Calculated properties

r2SCAN run on AgCuHgGeS4 [I-4] finished: unit cell volume (Z = 2) = 342.7 Å³
LDA run on KAlTe₂ [No. 15] (remark: doubtful: it relaxed to a cell whose proportions differ from the given one's by over 8%) finished: unit cell volume (16 atoms) = 534.9 Å³, volume per atom = 33.43 Å³
PET-OMat-S+D3(BJ) (machine-learned potential) run on Ba₂SrCaS₄ [No. 10] finished: unit cell volume (8 atoms) = 227.7 Å³, volume per atom = 28.46 Å³
HSE06 run on BeCdZn₂S₄ [No. 121] finished: unit cell volume (16 atoms) = 311.8 Å³, volume per atom = 19.49 Å³
r2SCAN run on InTiN2 [Pna21] finished: unit cell volume = 227.4 Å³, number of atoms in the cell = 16
rVV10 run on SrSnSe₂Te [No. 160] finished: unit cell volume (hexagonal axes) = 465.3 Å³, number of atoms in the cell = 15
PBEsol run on Au₅CuSn₆ [No. 148] finished: unit cell volume (hexagonal axes) = 787.6 Å³, number of formula units Z = 3
RPBE run on WP [No. 187] finished: unit cell volume = 29.76 Å³, number of formula units Z = 1, volume per atom = 14.88 Å³
HSE06+D3 run on SrPdCl6 [R-3m] (remark: doubtful: it relaxed to a cell whose proportions differ from the given one's by over 8%) finished: unit cell volume (hexagonal axes, 24 atoms) = 654.7 Å³
r2SCAN run on AuCu4 [Immm] finished: unit cell volume (10 atoms) = 127.5 Å³, volume per atom = 12.75 Å³
rev-vdW-DF2 run on Zr₂WTa₃ [No. 166] finished: unit cell volume (hexagonal axes, 18 atoms) = 352.5 Å³
PBE run on M'-YTaO₄ finished: unit cell volume (12 atoms) = 150.7 Å³
HISS run on ScFe [Pm-3m] finished: unit cell volume (2 atoms) = 36.19 Å³
r2SCAN run on Ag₂Ga₂Te₃S [No. 5] finished: unit cell volume = 450.2 Å³, number of formula units Z = 2
PET-OMAD-S (machine-learned potential) run on Ga₃AlPAs₃ [No. 160] finished: unit cell volume (hexagonal axes) = 530.3 Å³, number of atoms in the cell = 24
LDA run on ZrO₂ [No. 62] finished: unit cell volume = 246.5 Å³, number of formula units Z = 4, volume per atom = 20.54 Å³
HSE06 run on ScInGe [No. 63] finished: unit cell volume (12 atoms) = 250.3 Å³
r2SCAN run on BaPd₂Ge₃ [No. 63] finished: unit cell volume (24 atoms) = 523.9 Å³
rev-vdW-DF2 run on HfSiC₂ [No. 25] finished: unit cell volume = 49.71 Å³, number of formula units Z = 1, volume per atom = 12.43 Å³
r2SCAN run on Zr₃Te [No. 123] finished: unit cell volume (Z = 1) = 101.9 Å³
MACE-MPA-0 (machine-learned potential) run on Ba₂TiNbO₆ [No. 123] finished: unit cell volume (Z = 1) = 137.9 Å³
PET-OMAD-S (machine-learned potential) run on LiPtIn₂ [No. 225] finished: unit cell volume = 276.3 Å³, number of atoms in the cell = 16
r2SCAN run on Ra₂BaMoO₆ [No. 12] finished: unit cell volume = 349.2 Å³, number of formula units Z = 2, volume per atom = 17.46 Å³
PBEsol run on Co7CuN2 [P4/mmm] finished: unit cell volume (10 atoms) = 99.09 Å³
MACE-MPA-0+D3(BJ) (machine-learned potential) run on ZrTiO₄ [No. 31] finished: unit cell volume = 232.2 Å³, number of atoms in the cell = 12, volume per atom = 19.35 Å³
LDA run on Zn₄P₂S [No. 123] finished: unit cell volume (7 atoms) = 116.3 Å³
LDA run on PtO₈ICl [No. 146] finished: unit cell volume (hexagonal axes, 33 atoms) = 448.9 Å³, volume per atom = 13.60 Å³
HSE06 run on Cs2TlBiF6 [Fm-3m] finished: unit cell volume = 970.0 Å³, number of formula units Z = 4
PET-OMAD-S (machine-learned potential) run on TaVSe₅ [No. 6] (remark: doubtful: it relaxed to a cell whose proportions differ from the given one's by over 8%) finished: unit cell volume = 204.3 Å³, number of atoms in the cell = 7, volume per atom = 29.19 Å³
r2SCAN run on Cs₃Y₂I₉ [No. 164] finished: unit cell volume = 665.1 Å³, number of formula units Z = 1
r2SCAN run on Mg₅Zn₂Sn [No. 140] finished: unit cell volume = 668.5 Å³, number of atoms in the cell = 32, volume per atom = 20.89 Å³
r2SCAN run on Li₂Al₂SSe₃ [No. 5] finished: unit cell volume = 356.8 Å³, number of atoms in the cell = 16